When beta-BeO (for T = 600 K) is calculated with r²SCAN, the cubic forces at classical thermal displacements percent of harmonic is 18, the four phonon percent of heat carrying phonons scattering is 10 and the tunnelling percent of conductivity is 1.

When cubic ZnSc2O4 (Fd-3m) (for T = 600 K) is calculated with r²SCAN, the frequency below which heat is carried in 100 nm grains (50%) is 96 cm-1 and the frequency below which heat is carried in 100 nm grains (90%) is 245 cm-1.

We ran r²SCAN+rVV10 on monoclinic CsPb3Br7 (C2/m) and found that its elastic constant (C46) is 4.0 GPa.

We ran r²SCAN on cubic Sr6ZrO8 (Fm-3m) (for T = 600 K) and found that its frequency below which heat is carried (50%) is 53 cm-1 and its frequency below which heat is carried (90%) is 164 cm-1.